Formula & Symmetry & Functional & Formation energy from the elements [eV atom⁻¹] & experiment \\
\hline
pyrite-type FeTe2 & Pa-3 & LDA & -0.3 & FeTe2 (Pnnm): formation enthalpy -17.2 kcal/mol (298 K) \\
tetragonal ordered K$_{0.5}$Li$_{0.5}$I & I-42d, no. 122 & r2SCAN+rVV10 & -1.5 & - \\